wolframite-type gallium tantalate (space group P2/c), holes by HSE06 + SOC → Seebeck coefficient S at T = 900 K and doping concentration 1e+18 cm⁻³ 878 μV K⁻¹, Seebeck coefficient S at T = 900 K and doping concentration 1e+19 cm⁻³ 680 μV K⁻¹, Seebeck coefficient S at T = 900 K and doping concentration 1e+20 cm⁻³ 482 μV K⁻¹, Seebeck coefficient S at T = 900 K and doping concentration 1e+21 cm⁻³ 285 μV K⁻¹
NiRa2F6 (space group I4/mmm) by r²SCAN+U → EFG tensor eigenvalue Vzz for Ra -0.051 ×10²¹ V/m², (Vxx − Vyy)/Vzz at the Ra site 0.01, EFG tensor eigenvalue Vzz for Ni -7.06 ×10²¹ V/m², (Vxx − Vyy)/Vzz at the Ni site 0.00, absolute value of eQV_zz/h at the nickel nucleus 27.7 MHz, maximum nickel nuclear quadrupole resonance (NQR) frequency 13.8 MHz
BiNi4In4Sb3 (space group P-43m) by PBEsol → calculated band gap 0.00 eV
Sc2Ba3O6 (space group I4/mmm), at 600 K by r2SCAN → median MFP of heat-carrying phonons 7.1 nm, median speed of heat-carrying phonons 2.7 km s⁻¹, median lifetime of heat-carrying phonons 3.0 ps
Ti3Ru2Zn (space group P4/mmm), 99Ru Mössbauer spectrum by r2SCAN → Ru Mössbauer isomer shift with respect to ruthenium metal 0.08 mm/s, Ru Mössbauer quadrupole coupling constant e²qQ -0.02 mm/s, EFG tensor eigenvalue Vzz for Ru -0.20 ×10²¹ V/m², (Vxx − Vyy)/Vzz at the Ru site 0.00
SnSc3N (space group Cmmm) by r2SCAN → average volume per atom 18.0 Å^3/atom
BaAlB4O8(OH)·H2O (space group C2/c) by r²SCAN + SOC → SOC-induced valence-band spin splitting 0.00 meV, k-linear spin-splitting coefficient of the valence band 0.00 eV Å, energy separation of the spin-split conduction bands 0.00 meV, spin-splitting strength α in the conduction band 0.00 eV Å
Pd2NiF6 (space group P2_1) by r²SCAN+U → E_f -1.71 eV atom⁻¹
PbLa2I2 (space group P-3m1) by optB86b-vdW (remark: without LO-TO splitting) → highest-frequency Γ mode without LO–TO splitting 144 1/cm
ordered SrTa0.5Nb0.5NO2 (space group P4cc) by PBEsol+DMFT → highest long-lived on-site d-electron moment in the paramagnetic (PM) phase 0.000 μ_B, largest instantaneous d-shell magnetic moment 1.458 μ_B
CrMgLa2O6 (space group C2/m) by r²SCAN + SOC → magneto-crystalline anisotropy energy density K_MCA 0.014 MJ/m³
GaZnSe2 (space group Pmn2_1) by r²SCAN+rVV10 → E_f -0.72 eV atom⁻¹
AlZnLa2 (space group Pmm2) by r2SCAN → R at λ = 450 nm 62 %, R at λ = 550 nm 61 %, R at λ = 633 nm 62 %, R at λ = 650 nm 63 %
K3YNp2S6 (space group C2/m) by r²SCAN+rVV10 shifted to the HSE06 gap → calculated energy difference ΔE (absorption onset minus band gap) 0.21 eV, direct absorption edge (α = 10 μm⁻¹) 2.06 eV, direct absorption coefficient at 589 nm 11 per μm, theoretical maximum power conversion efficiency of a 0.5 μm thick solar cell from direct absorption 23.3 %
ErTlSe2 (space group R-3m), holes by HSE06 → Seebeck coefficient S at T = 600 K and doping concentration 1e+18 cm⁻³ 425 μV K⁻¹, Seebeck coefficient S at T = 600 K and doping concentration 1e+19 cm⁻³ 233 μV K⁻¹, Seebeck coefficient S at T = 600 K and doping concentration 1e+20 cm⁻³ 84 μV K⁻¹
rhombohedral GaF3(01-12) covered by wolframite InNbO4(010) by r²SCAN+rVV10 → W_sep 1.20 J/m2, shortest nearest-neighbour distance across the interface 1.93 Å, interface dipole Δ -2.68 eV
V2FeCoIr2Al2 (space group P-4m2) by r2SCAN → N_3d(EF) of V in states/(eV·V atom) 0.94, N_3d(EF) of Fe in states/(eV·Fe atom) 0.87, N_3d(EF) of Co in states/(eV·Co atom) 0.29, N_5d(EF) of Ir in states/(eV·Ir atom) 0.27, N_3p(EF) of Al in states/(eV·Al atom) 0.17
MnZnSi2O6 (space group C2/c) by Boltzmann equation in the hybrid HSE06 → proportion of lattice thermal conductivity due to interband phonon tunnelling at 300 K (Boltzmann transport, HSE06) 13.79 %, mean relative phonon linewidth at 300 K (BTE, HSE06) 2.63 %
Sc2P (space group P4/nmm) by r2SCAN → NN Sc–P separation 2.68 Å, smallest scandium–scandium separation d_min 2.76 Å
C9H14EuN3O10S3 (space group P-1) by r²SCAN+rVV10 shifted to the HSE06 gap → long-wavelength index of refraction 1.77, optical permittivity ε_opt 3.13, refractive index n (λ = 589 nm) 2.02, double refraction at long wavelengths 0.249, Δn at 589 nm 0.527, direct absorption edge (α = 1 μm⁻¹) 2.13 eV
CrLaN3 (space group C2/c) by r2SCAN → E_f -0.97 eV atom⁻¹
Ta3WMn4 (space group Pmmm) by r2SCAN → unscreened free-carrier plasma energy ħω_p 4.30 eV, minimum unscreened ħω_p over polarizations 3.72 eV, energy of the lowest-lying plasmon 22.92 eV, percentage of solar radiation absorbed by an opaque slab 43 %, visible transmittance T_vis at a film thickness of 10 nm 10 %, hyperbolic window width 0.00 eV
Sc8CP3Se3 (space group R-3m) by r2SCAN → R at λ = 450 nm 34 %, R at λ = 550 nm 25 %, R at λ = 633 nm 24 %, R at λ = 650 nm 24 %
C10H18N2O8Zn (space group P2_1/c) by HSE06 → calculated smallest direct band-gap energy Eg,dir 4.60 eV, calculated fundamental gap including spin–orbit effects 4.60 eV